DFT results

compound  space group  functional  density of states at the Fermi level with spin-orbit coupling [per eV per atom]
Ti5Si2Sb2  Cmce  r2SCAN  0.63